DFT results

ScFeGe in P-62m
functional: PBEsol
remark: other calculations of this phase find no net moment
magnetic moment per formula unit: 1.76 μB

Ru8B7P in P-6m2
functional: r²SCAN
magnetic moment per formula unit: 0.00 μB

MnBaBr5 in C2/c
functional: r2SCAN+U+rVV10
magnetic moment per formula unit: 0.00 μB

Hg2Pt in P4/mmm
functional: r²SCAN
magnetic moment per formula unit: 0.00 μB

RhNaRbF6 in P312
functional: WC
remark: another spin order may be lower
magnetic moment per formula unit: 1.00 μB

SnPtTh in F-43m
functional: r²SCAN
magnetic moment per formula unit: 0.00 μB

Na2Fe(SO4)2·2H2O in P-1
functional: r²SCAN
magnetic moment per formula unit: 0.00 μB

Au8Co in I4/mmm
functional: r2SCAN-L
remark: not the ground state
magnetic moment per formula unit: 1.66 μB

InTlNa2 in F-43m
functional: r²SCAN
magnetic moment per formula unit: 0.00 μB

Rb2TiCl4F2 in C2/m
functional: r2SCANh
magnetic moment per formula unit: 0.00 μB

Al5Hf2Ge in P4/mmm
functional: r²SCAN
magnetic moment per formula unit: 0.00 μB

Sn2GeO6 in P-31m
functional: r2SCAN+rVV10
magnetic moment per formula unit: 0.00 μB

Ga4Ni3CoIr4Fe2Zr2 in Fmm2
functional: r²SCAN
remark: another spin order may be lower
magnetic moment per formula unit: 7.76 μB

Ruddlesden–Popper Ru2Sr3O7 in I4/mmm
functional: PBEsol
magnetic moment per formula unit: 3.43 μB

Cu2KSi2 in I4/mmm
functional: r²SCAN
magnetic moment per formula unit: 0.00 μB

Al2O3 in Pna21
functional: HSE06
magnetic moment per formula unit: 0.00 μB

Nd2W3O12 in C2/c
functional: r²SCAN
remark: 4f moments left out
magnetic moment per formula unit: 0.00 μB

CdAg4 in I4/m
functional: r2SCAN+rVV10
magnetic moment per formula unit: 0.00 μB

Sn2F in P-3m1
functional: r2SCAN+rVV10
magnetic moment per formula unit: 0.00 μB

Ga3Ni12Ti in P4/mmm
functional: r²SCAN
magnetic moment per formula unit: 2.65 μB

Ni6MnO8 in R-3m
functional: PBE
remark: doubtful; another spin order may be lower
magnetic moment per formula unit: 3.0 μB

hematite (Fe2O3)
functional: AM05
remark: in its own antiferromagnetic order
magnetic moment per formula unit: 0.00 μB

HfO2 in P-31m
functional: r²SCAN
magnetic moment per formula unit: 0.00 μB

VSTe in P2/m
functional: PBEsol
remark: another spin order may be lower
magnetic moment per formula unit: 0.65 μB

Sr5Ir4As4Br2F4 in I4/mmm
functional: r²SCAN
magnetic moment per formula unit: 0.00 μB

Cs2BrClF2 in I4mm
functional: r²SCAN
magnetic moment per formula unit: 0.00 μB

Li6NiFeC2O14P2 in Pm
functional: r2SCAN+U
magnetic moment per formula unit: 0.00 μB

Y2Te5 in Cmcm
functional: HSE06
magnetic moment per formula unit: 0.00 μB

D03 Fe3Si
functional: LDA
magnetic moment per formula unit: 3.93 μB

Ni2Y2O5 in P21
functional: r2SCAN+U
magnetic moment per formula unit: 0.00 μB

Y4Sb3 in I-43d
functional: r2SCAN+rVV10
magnetic moment per formula unit: 2.60 μB

PrAsTe in Pnma
functional: r2SCAN+rVV10
remark: 4f moments left out
magnetic moment per formula unit: 0.00 μB